At the r2SCAN meta-GGA level, EuSeO₃Cl (Pnma, orthorhombic) shows a calculated energy gap of 0.49 eV.
At the r2SCAN meta-GGA level, In₃IrSc₃Si₂ (P6̄2m, hexagonal) shows a calculated energy gap of 0.00 eV.
According to HSE06 hybrid DFT, ZnK₃F₆ (P1̄, triclinic) has a calculated energy gap of 1.24 eV.
At the r2SCANh level, Nb₁₃LiO₃₃ (C2/m, monoclinic) shows a calculated energy gap of 3.07 eV.